DFT results

[r²SCAN+rVV10] AcTl₂SbS₄ in Imma: ΔE_hull = 77 meV atom⁻¹, cohesion energy = 3.97 eV per atom, theoretical density = 6.58 g/cm^3, spin-orbit-corrected formation energy per atom = -0.976 eV per atom
[r²SCAN+U] Ba₂CuB₂O₆ in C2/m: main component Vzz of the EFG tensor at Ba = 11.1 ×10²¹ V/m², electric field gradient asymmetry η at the barium nucleus = 0.12, magnitude of e²qQ/h at the Ba site = 63.3 MHz, highest ν_NQR(Ba) = 31.7 MHz, main component Vzz of the EFG tensor at Cu = -6.06 ×10²¹ V/m², electric field gradient asymmetry η at the copper nucleus = 0.16
[HSE06+D3(BJ)] PbSnO₂ in P2₁/m, 4/4 superlattice: calculated E_gap = 0.47 eV
[DFT (r2SCAN)] ordered SrMg₀.₅Zn₂.₅ in Cmcm: DOS at the Fermi level = 0.58 per eV per atom
[DFT (r2SCAN)] PdWTi₂ in P4/mmm: shear modulus of elasticity = 63.5 GPa, modulus of elasticity = 171 GPa, Poisson's ratio ν = 0.34, theoretical density = 10.2 g/cm^3, bulk modulus (K) = 182 GPa, A^U = 0.12
[DFT (r2SCAN)] MgAm₂B₂O₆ in C2/m: effective density of states for holes at T = 300 K = 2.3e+20 per cm³, separation of the two highest valence bands in the VBM spin channel = 0.01 eV
[MACE-MPA-0 (machine-learned potential)] ordered CdS₀.₅Se₀.₅ in Pmmn: ΔHf = -0.50 eV per atom
[r²SCAN+rVV10] PbSe(100) [Fm3̄m]/B₄C(010) [Cm] junction: minimum interfacial distance = 2.01 angstrom
[vdW-DF2] Si₃H₁₂GaN in R3m (remark: without LO-TO splitting): top zone-centre optical mode = 2241 cm^-1
[r²SCAN+rVV10 shifted to the HSE06 gap] ZrSm₃Li₃Se₈ in R3̄m (remark: 4f levels left out): calculated absorption onset relative to the band gap = 0.50 eV, absorption threshold for vertical transitions at α = 10 μm⁻¹ = 2.91 eV, 589 nm absorption coefficient due to k-conserving transitions = 0.42 per μm, ideal solar cell efficiency for a 0.5 μm thick absorber with direct absorption only = 14.4 %
[r²SCAN+rVV10] La₆SiP₂Te₃ in C2/m: absorption cross section per unit volume of a small sphere in water from 400 to 700 nm = 10 μm²/μm³, absorption cross section per unit volume of a small sphere in water from 700 to 1350 nm = 9.8 μm²/μm³
[r²SCAN with HSE06 band edges] Zr₃O₃N₂ in Cmcm, Ni substituting for Zr, on the 4c site with fractional coordinates (0, 0.19, 0.25): (1+/0) CTL above the VBM = 0.59 eV, (1+/0) CTL below the CBM = 3.48 eV, (0/1-) CTL above the VBM = 0.89 eV, (0/1-) CTL below the CBM = 3.19 eV, (1-/2-) CTL above the VBM = 1.64 eV, (1-/2-) CTL below the CBM = 2.44 eV
[DFT (r2SCAN)] AuPt₂Pd₄ in C2/m: saturation magnetisation μ_0M_s = 0.14 T, spin polarization at the Fermi level = -25 %
[r²SCAN+rVV10 with HSE06 band edges] ordered CdSe₀.₂S₀.₈ in R3m, Tb substituting for Cd, 3a (0, 0, 0.8) (remark: further charges may be stable; 4f levels left out): (1+/0) CTL above the VBM = 1.69 eV, (1+/0) CTL below the CBM = 0.02 eV
[WC] CuGeBiTe in R3m: DOS within ~0.2 eV of EF = 0.194 states/eV per atom, mean magnitude of the group velocity on the Fermi surface = 5.401 10⁵ m/s
[r²SCAN+rVV10] melt-quenched amorphous P₁₀Se₆₀Te₃₀ (remark: a learned potential made the glass): mean Born charge of P = 1.83 e, mean Born charge of Se = -0.76 e, mean Born charge of Te = 0.90 e
[DFT (r2SCAN)] Bi₃PtPd₁₂ in P4/mmm: intensity reflection coefficient at 450 nm = 65 %, intensity reflection coefficient at 550 nm = 68 %, intensity reflection coefficient at 633 nm = 65 %, intensity reflection coefficient at 650 nm = 65 %
[DFT (r2SCAN)] Mg2Ir2PdZn5 in P4/mbm: ΔHf = -0.33 eV per atom
[DFT (r2SCAN)] Tl2UO2(PO4)2 in P-1: ΔE_hull = 0.0 meV atom⁻¹, cohesion energy = 5.25 eV per atom, theoretical density = 6.52 g/cm^3, spin-orbit-corrected formation energy per atom = -2.248 eV per atom
[r²SCAN with HSE06 band edges] Hf₃Ba₂O₈ in C2/m, K substituting for Ba: ZPL energy for electron capture by the 0 charge state = 4.53 eV, reorganisation energy λ for electron capture by a centre of charge 0 = 1.41 eV, mean phonon energy ħω for electron capture at q = 0 = 49 meV, Huang–Rhys factor (lower bound) for electron capture in the 0 charge state = 28.7, classical electron capture barrier for charge state 0 = 1.74 eV, peak emission energy Eem for electron capture at charge 0 (if radiative) = 3.13 eV
[DFT (PBEsol)] CrRb₃O₃F₃ in R3: ΔHf = -2.29 eV per atom
[DFT (r2SCAN)] Mg₃SbN in Pm3̄m, absolute temperature 600 K: lattice thermal conductivity = 4.2 W m⁻¹ K⁻¹, monoisotopic lattice thermal conductivity = 4.2 W m⁻¹ K⁻¹, lattice thermal conductivity at a grain size of 100 nm = 3.4 W m⁻¹ K⁻¹, thermal diffusivity α (lattice only) = 1.7 mm²/s, isochoric heat capacity per unit volume = 2.43 MJ/(m³ K), Cv-weighted anharmonic phonon linewidth as % of frequency = 3.6
[DFT (r2SCAN)] WTa₅ in Cmmm: unscreened Drude plasma frequency ħω_p = 7.11 eV, minimum Drude plasma frequency over polarization directions = 6.45 eV, lowest plasmon energy = 22.74 eV, plasmonic quality factor −ε1/ε2 at 633 nm = 0.11, total solar absorptance of an opaque surface = 34 %, visible light transmittance of a 10 nm film = 33 %
[rVV10] FeGeO₃ in Pmma, at the lattice parameters of CuGeO₃: net magnetic moment μ = 0.81 μB per atom
[DFT (r2SCAN)] RhWTa₆ in I4/mmm (remark: metallic, and in good metals electrons carry most of the heat): bulk-to-shear modulus ratio = 2.39, vl = 4.64 km/s, transverse acoustic velocity = 2.40 km/s, average sound speed v_avg = 2.69 km/s, Debye temperature = 311 K, theoretical minimum κL = 0.79 W m⁻¹ K⁻¹
[r²SCAN+rVV10] CrSbSe₃ in P2₁/m, absolute temperature 600 K: median group velocity of heat-carrying phonons along the direction of highest thermal conductivity = 1.6 km/s, median τph (heat carriers, highest-κ direction) = 10 ps
[r²SCAN+rVV10] NH₄La(C₂O₄)(SO₄)·H₂O in P2₁/c: effective electron mass in the b direction = 2.9 mₑ, mn* at 9° to the bc-plane normal = 8.7 mₑ, me* at 9° from c = 14 mₑ
[r²SCAN+rVV10] melt-quenched amorphous Nb₂O₅–BaO–TeO₂ (19 mol% Nb₂O₅, 10.7 mol% BaO, 70.2 mol% TeO₂) (remark: a learned potential made the glass): high-frequency dielectric constant ε∞ = 4.36, static dielectric constant κ = 24.6
[r²SCAN+rVV10] C₁₅H₁₀F₅NO in Cc: hole effective mass along [101̄] = 8.3 mₑ, hole mass mh at 18 degrees from [101] = 16 mₑ, hole effective mass along [010] = 18 mₑ
[MACE-MPA-0 (machine-learned potential)] GaInAu₂S₄ in I4̄: frequency of the lowest Γ-point optical mode (negative values denote imaginary frequencies) = -29.34 cm^-1
[r²SCAN+rVV10] Y₆Ge₂Te₃S in C2/m: interband ε2 at 3 eV = 7.3, interband ε2 at 5 eV = 9.1
[DFT (r2SCAN)] ZnLi₂Si in P6₃/mmc: electric field gradient asymmetry η at the silicon nucleus = 0.00